Task: estimate the r2SCAN meta-GGA result for V4Mn3Rh in P4/mmm, tetragonal.
Answer: field gradient Vzz (V) -0.39 ×10²¹ V/m², field gradient's asymmetry (V) 0.17, quadrupole coupling size (V) 0.492 MHz, highest NQR line (V) 0.105 MHz, field gradient Vzz (Rh) 3.87 ×10²¹ V/m² and field gradient's asymmetry (Rh) 0.00

Q: What does r2SCAN meta-GGA give for Y2GaAlC in P4/mmm?
A: The nearest neighbours (Al–C) is 1.95 Å, the nearest neighbours (Y–C) is 2.49 Å and the nearest neighbours (Y–Ga) is 3.16 Å.

Q: What does r²SCAN+U give for BiMnO4 in I4_1/a, tetragonal?
A: The mean Bader basin volume (Bi) is 16.1 Å³, the mean Bader basin volume (Mn) is 7.3 Å³ and the mean Bader basin volume (O) is 12.9 Å³.

Task: estimate the r2SCAN meta-GGA result for BiThO3 in C2/m, monoclinic.
Answer: volume 16.9 Å³ per atom

Task: estimate the r2SCAN meta-GGA result for Cs2AgBr in R3m, rhombohedral.
Answer: lowest optical phonon at the zone centre (negative if imaginary) 40.95 cm⁻¹

Q: What does r²SCAN and r²SCAN+rVV10 give for AgAl3As2Te2 in P-4m2, tetragonal (remark: signs depend on the cell's orientation)?
A: The Pockels coefficient (r51) is -1.28 pm/V and the Pockels coefficient (r13) is -1.24 pm/V.

Task: estimate the r2SCAN meta-GGA result for NbVSnC in P-3m1.
Answer: bulk modulus 156 GPa

Task: estimate the HSE06 hybrid DFT result for La2PbO in P4/nmm, tetragonal.
Answer: energy of formation -1.95 eV per atom

Task: estimate the TPSS result for LaYAgAl in P4mm, tetragonal (fixed LaYAgZn cell).
Answer: density of states within about 0.2 eV of the Fermi level 0.794 states/eV per atom and mean Fermi velocity 2.743 10⁵ m/s

Q: What does r²SCAN+SOC give for n-type conduction in Ba3GeS5 in Pnma, orthorhombic?
A: The Seebeck coefficient at 300 K (doping 1e+18 per cm³) is -542 μV/K, the Seebeck coefficient at 300 K (doping 1e+19 per cm³) is -346 μV/K, the Seebeck coefficient at 300 K (doping 1e+20 per cm³) is -166 μV/K and the Seebeck coefficient at 300 K (doping 1e+21 per cm³) is -38 μV/K.

Q: What does r2SCAN meta-GGA give for the V_Te–V_Zn pair in ZnTe?
A: The transition level above valence band (0/-2) is 1.27 eV.

Q: What does r2SCAN meta-GGA give for CaYPd6 in P4/mmm?
A: The energy of formation is -0.70 eV per atom.

Q: What does r²SCAN+rVV10 give for CsAtCl6 in R-3m, rhombohedral?
A: The energy above hull is 0.0 meV/atom, the density is 3.62 g/cm³ and the formation energy with spin-orbit coupling is -0.956 eV/atom.

Task: estimate the r²SCAN with HSE06 band edges result for the point defect V_Se in Ag2BeGeSe4 in I-4, tetragonal (under the most favorable growth conditions for the defect).
Answer: formation energy with Fermi level in mid gap 1.58 eV

Task: estimate the r²SCAN, against HSE06's band edges result for the point defect C_N in ordered Ga0.5Al0.5N in F-43m, cubic.
Answer: defect's donor level, below the conduction-band bottom 3.29 eV, defect's acceptor level, above the valence-band top 1.44 eV, defect's deepest level, from the nearer band edge 1.44 eV, peak of the defect's emission 2.10 eV and defect's classical barrier to capture 2.18 eV

Q: What does r2SCAN meta-GGA give for the (101) surface of La5O2NS4 in C2/m?
A: The surface energy is 0.72 J/m².

Task: estimate the r²SCAN+rVV10 with HSE06 band edges result for the point defect Li_Sr in ordered SrSe0.25S0.75 in C2/m, monoclinic (Wyckoff site 4i, x = 0.37, y = 0, z = 0.13) (remark: further charges may be stable).
Answer: unpaired electrons (charge 0) 1 and unpaired electrons (charge -1) 0.00

Q: What does SevenNet-l3i5 (machine-learned potential) give for the (110) surface of Nb2MoCo in Fm-3m (4.4 Å film)?
A: The surface energy is 1.64 J/m².

Q: What does r2SCAN meta-GGA give for KSr3Nb4O12 in Im-3m, cubic?
A: The energy of formation is -3.05 eV per atom.

Q: What does r²SCAN+rVV10 give for Ta3S2(010) on NbB2(0001)?
A: The work of separation is 2.10 J/m², the shortest distance across is 2.41 Å and the contact potential is 0.32 eV.

Task: estimate the r2SCAN meta-GGA result for LaCo2Si in Cmcm, orthorhombic.
Answer: elastic constant (C11) 174 GPa, elastic constant (C12) 85.0 GPa, elastic constant (C13) 48.9 GPa, elastic constant (C22) 143 GPa, elastic constant (C23) 82.7 GPa and elastic constant (C33) 184 GPa

Q: What does HSE06+D3 give for beta-As2Te3 in R-3m?
A: The energy of formation is 0.05 eV per atom.
As measured, As2Te3 (C2/m) has a formation enthalpy of -9 kcal/mol (298 K).

Task: estimate the r²SCAN with hybrid band edges result for GaN covered by a-BaTiO3 (remark: a learned potential made the glass).
Answer: hole barrier 0.831 eV

Task: estimate the r²SCAN, harmonic result for Ag8In8SbTe7S7I in P1, triclinic.
Answer: lowest optical phonon at Γ (negative if imaginary) by r2SCAN 16 cm⁻¹, highest phonon at Γ without the LO shift by r2SCAN 298 cm⁻¹, lowest phonon among the waves that double the cell (negative if imaginary) by r2SCAN 18 cm⁻¹, most imaginary phonon (negative, or 0 if there is none) by r2SCAN 0 cm⁻¹, top of the phonon spectrum by r2SCAN 307 cm⁻¹ and mean phonon frequency by r2SCAN 125 cm⁻¹